First-principles data

DFT (r2SCAN) run on tetragonal AlPt2SrGe [P4/nmm] finished: calculated band gap with spin-orbit coupling = 0.00 eV
B3PW91 run on cubic Cr4MnMgSe8 [F-43m] finished: net magnetic moment = 1.2 μB/atom
DFT (r2SCAN) run on GdOsB4 [Pbam] finished: plasma frequency = 2.76 eV, rms Fermi velocity = 4.65 ×10⁵ m/s, resistivity times mean free path = 31.8 ×10⁻¹⁶ Ω m², lowest plasma frequency = 2.48 eV, highest plasma frequency = 2.90 eV, resistivity times mean free path along best axis = 27.8 ×10⁻¹⁶ Ω m²
DFT (r2SCAN) run on monoclinic Bi5AgS8 [C2/m] finished: bulk modulus = 41 GPa
DFT (r2SCAN) run on tetragonal Hf4Zn4Cd2Ba7O21 [I-4m2] finished: net magnetic moment = 0.0 μB/atom
DFT (r2SCAN) run on Na2UTe2O10 [C2/m], at 300 K finished: median free path (heat carriers) = 9.7 nm, median speed (heat carriers) = 2.5 km/s, median lifetime (heat carriers) = 4.5 ps
r2SCAN+D3(BJ) run on rhombohedral SnCdK2Br6 [R3] finished: calculated band gap = 2.1 eV
r2SCAN+rVV10 with HSE06 band edges run on ScPdSb(110) [F-43m]/Cu2HgGeS4(110) [I-42m] junction finished: valence offset (film less substrate) = 0.810 eV, conduction offset (film less substrate) = 0.127 eV
hybrid DFT (HSE06) run on tetragonal ordered MgSn0.5Si0.5As2 [I-4], P dopant on a Si site finished: transition level above valence band (+1/0) = 1.57 eV, transition level below conduction band (+1/0) = 0.33 eV, transition level above valence band (0/-1) = 1.65 eV, transition level below conduction band (0/-1) = 0.24 eV
DFT (r2SCAN) run on orthorhombic ZrZnSr2S5 [Cmc2_1] finished: energy above hull = 20 meV/atom, cohesive energy = 4.74 eV/atom, density = 3.96 g/cm³
r2SCAN with HSE06 band edges run on tetragonal Ga3CuAs2Se2 [P-4m2], C dopant on an As site, in the growth that favours it most finished: formation energy with Fermi level in mid gap = 1.73 eV
DFT (r2SCAN) run on hexagonal Al3NiHf3Ge2 [P-62m] finished: volume = 16 Å³/atom
hybrid DFT (HSE06) run on triclinic C12H20 [P-1] finished: calculated least direct gap = 5.03 eV, calculated band gap with spin-orbit coupling = 5.03 eV
DFT (r2SCAN) run on cubic Sn7Fe3 [Im-3m], no spin finished: formation energy = 0.3 eV/atom
r2SCAN+rVV10 run on LaCu3Al2 [P6/mmm] (remark: doubtful) finished: density of states within about 0.2 eV of the Fermi level = 0.424 states/eV per atom
DFT (r2SCAN) run on hexagonal GaInZn4O7 [P6_3/mmc] finished: rms displacement at 298 K (O, c) = 0.081 Å, rms displacement at 298 K (O, perpendicular to c) = 0.078 Å
DFT (r2SCAN) run on Rb3IrH6 [Fm-3m] finished: elastic constant (C11) = 53.7 GPa, elastic constant (C12) = 13.0 GPa, elastic constant (C44) = 13.4 GPa
r2SCAN+rVV10 shifted to the HSE06 gap run on triclinic C18H28CuF2N4O6 [P-1] finished: onset of direct absorption at 1 per μm = 5.27 eV, calculated onset above band gap = 1.30 eV, onset of direct absorption at 10 per μm = 5.80 eV, direct absorption at 589 nm = 0.00 per μm, efficiency of an ideal solar cell 0.5 μm thick by direct absorption = 0.0 %
r2SCAN+U run on Ba2GdMoO6 [C2/m] finished: hole mass (at 15° from the normal to the ab plane) = 1.7 m_e, hole mass (at 15° from a) = 15 m_e, hole mass (along b) = 16 m_e
DFT (r2SCAN) run on orthorhombic Li2GeO3 [Cmc2_1] finished: spontaneous polarisation = 78.7 μC/cm², switching barrier upper bound = 52.5 meV/atom, polar well depth upper bound = 52.5 meV/atom, ideal switching field upper bound = 24.8 MV/cm, non-polar reference's energy above the crystal = 52.5 meV/atom
DFT (r2SCAN) run on tetragonal ordered BeS0.5Se0.5 [P-4m2], +1% biaxial strain in the (100) plane (remark: without LO-TO splitting) finished: highest zone-center phonon frequency = 624 cm-1
r2SCAN+U run on monoclinic MnAg3O4 [C2/c] finished: net magnetic moment = 0.2 μB/atom
r2SCAN+rVV10 with HSE06 band edges run on monolayer HfS2 in contact with CoSi2(110) (remark: this method failed a lab check: a barrier's change between two contacts, against spectra) finished: electron barrier = 0.36 eV, hole barrier = 1.693 eV
rVV10 run on trigonal Mo2HfSe2Te4 [P3m1] finished: formation energy = -0.5 eV/atom